First-principles data

Crystal	Symmetry	Theory	Remark	Result
PdIr2F9	P321, no. 150	r²SCAN	-	volume of the conventional unit cell 163.3 Å³; number of atoms in the cell 12
TaPtSi	F-43m, no. 216	r²SCAN	-	volume of the unit cell 213.2 Å³; number of formula units Z 4
Mn2Co4GaP	I4_1/amd, no. 141	r²SCAN	-	conventional cell volume (32 atoms) 354.6 Å³; volume per atom 11.08 Å³
Hf3Ta3Sn2	R32	r²SCAN+D3(BJ)+SOC	-	volume of the unit cell (hexagonal axes, 24 atoms) 473.5 Å³
BaPd3Au2	P6/mmm, no. 191	r²SCAN	-	unit cell volume (Z = 1) 123.1 Å³; volume per atom 20.52 Å³
4H-Ag	-	MACE-MPA-0 (machine-learned potential)	-	cell volume V (4 atoms) 72.10 Å³
ScVIr6B	F-43m, no. 216	MACE-MPA-0 (machine-learned potential)	-	volume of the unit cell (36 atoms) 504.4 Å³
Fe2IrAu	C2/m, no. 12	PET-OMat-S (machine-learned potential)	-	unit-cell volume 113.5 Å³; number of formula units Z 2; volume per atom 14.19 Å³
BaAl2ZrO6	Imm2, no. 44	MACE-MPA-0 (machine-learned potential)	-	unit cell volume 226.7 Å³; number of atoms in the cell 20
half-Heusler MnPtSn	F-43m, no. 216	HSE06+D3	D3 may have made this false	volume of the conventional unit cell 235.2 Å³; number of atoms in the cell 12; volume per atom 19.60 Å³
ScBiO4	Cmmm, no. 65	LDA	-	unit-cell volume (12 atoms) 150.5 Å³
CsTlCl3	Fm-3m	r²SCAN+rVV10	-	volume of the conventional unit cell 1350 Å³; number of atoms in the cell 40
ZrSiC2	P6_3mc, no. 186	PBE	-	unit cell volume (8 atoms) 107.8 Å³
Mg2SSe	R3m	LDA	-	conventional cell volume (hexagonal axes) 289.4 Å³; number of formula units Z 3; volume per atom 24.12 Å³
KLiCdTe2	Cmc2_1, no. 36	r²SCAN+rVV10	-	volume of the unit cell 612.6 Å³; number of formula units Z 4
Hg7S4Se3	R3m	PET-OMat-S (machine-learned potential)	-	unit cell volume (hexagonal axes, Z = 3) 1202 Å³; volume per atom 28.61 Å³
Ti3V2Co2B12	Immm, no. 71	r²SCAN	-	unit cell volume (Z = 2) 307.0 Å³
CoTe6O13	P-1, no. 2	r²SCAN+U	-	volume of the conventional unit cell 575.6 Å³; number of atoms in the cell 40
Pd5PtGe3	Amm2, no. 38	LDA	-	unit cell volume (Z = 2) 261.6 Å³
AuCd	P6_3/mmc, no. 194	PBEsol	-	unit cell volume 86.23 Å³; number of atoms in the cell 4
NiSc2Se5	Cm, no. 8	r²SCAN+rVV10	-	unit cell volume (Z = 18) 3086 Å³
Pb2ScTaO6	P4/mmm, no. 123	r²SCAN	-	unit cell volume (10 atoms) 134.9 Å³
Li2HgSiS2Se2	Fmm2, no. 42	PET-OMat-S (machine-learned potential)	-	volume of the unit cell (Z = 4) 733.8 Å³
BaLuF5	C2/c, no. 15	PBE	-	cell volume V (Z = 4) 423.4 Å³
LaTiAs	P4/nmm, no. 129	SCAN	-	unit-cell volume (6 atoms) 135.4 Å³
GaB3Sb3As	Pmm2, no. 25	r²SCAN	-	unit-cell volume (8 atoms) 154.0 Å³
GeH2Cl2	C2/m, no. 12	LDA	doubtful: it relaxed to a cell whose proportions differ from the given one's by over 8%	cell volume 186.9 Å³; number of formula units Z 2; volume per atom 18.69 Å³
Mg2Mo3O8	P63mc	r²SCAN+rVV10	-	unit cell volume 282.1 Å³; number of atoms in the cell 26; volume per atom 10.85 Å³
TaAu2	P6/mmm, no. 191	HSE06	-	unit-cell volume 51.25 Å³; number of formula units Z 1
YbBi2O4I	P4/mmm, no. 123	r²SCAN	-	cell volume V 145.9 Å³; number of atoms in the cell 8
Sc2CuInO5	P3m1, no. 156	MS1	-	cell volume 116.2 Å³; number of formula units Z 1
4H diamond (C)	P63/mmc	rev-vdW-DF2	-	volume of the unit cell 45.79 Å³; number of atoms in the cell 8; volume per atom 5.723 Å³